## Na2Ta3Cl9 in C2/m
r2SCAN+rVV10 results
calculated band gap: 1.4 eV

## CaAgP in P63/mmc
r2SCAN+rVV10 results
calculated band gap: 0.4 eV

## Ga2AlPAs2 in I-4m2
GW (G₀W₀@PBE) results
calculated band gap: 2.0 eV

## high-temperature hexagonal BaAl2O4
G0W0 with spin-orbit coupling results
calculated band gap: 6.7 eV
expt.: BaAl2O4 (P63): band gap = 5.8 eV (approximate)

## NaBiF4 in Pmmn
HSE06 results
calculated band gap: 5.8 eV

## Cs2AuSbCl6 in Fm-3m, constrained to the Cs2AgSbCl6 lattice
PBEsol+D3 results
remark: doubtful: the gap is so narrow that the bands may be crossed or inverted
calculated band gap: 0.1 eV

## Li6MgF8 in Fm-3m
HSE06 results
calculated band gap: 11.0 eV

## Al2AsSb in P-4m2, +0.75% biaxial strain in the (001) plane
HSE06 results
calculated band gap: 1.3 eV

## rutile RhO2
vdW-DF-C09 results
calculated band gap: 0.0 eV

## Ti2O3(TeO3) in P31m
HSE06 results
calculated band gap: 3.3 eV

## NaLaO2(11-20) surface in R-3m, 7.3 Å slab
PBEsol results
calculated band gap: 2.5 eV

## fluorite CdF2 in Fm-3m
vdW-DF-C09 results
calculated band gap: 3.0 eV
expt.: band gap = 8.0 eV (approximate value)

## K5AuSb2 in R-3m
HSE06 results
calculated band gap: 1.6 eV

## Ca2Cr2Si2C in I4/mmm
r2SCAN results
calculated band gap: 0.0 eV

## SrCaO2 in R-3m
DD-RSH-CAM with spin-orbit coupling results
calculated band gap: 6.5 eV

## L12 LaPd3
PBE results
calculated band gap: 0.0 eV
expt.: band gap = 0 eV (a metal, no gap)

## CaNiTi2O6 in R3
r2SCAN+U results
calculated band gap: 3.6 eV

## VB in Cmcm, constrained to the NiB lattice
PBEsol results
calculated band gap: 0.0 eV

## Mn2CoCuAs2 in I-42d
r2SCAN results
calculated band gap: 0.0 eV

## chalcopyrite CaGeN2
DD-r2SCANH with spin-orbit coupling results
calculated band gap: 4.7 eV

## NaBeAlF6 in F-43m
r2SCAN results
calculated band gap: 8.6 eV

## SrHfCO in P3m1
PBEsol results
calculated band gap: 1.4 eV

## α-CdSO4
HSE06@PBE results
calculated band gap: 4.9 eV

## TiH2Se4 in P21
r2SCAN+D4 results
calculated band gap: 0.3 eV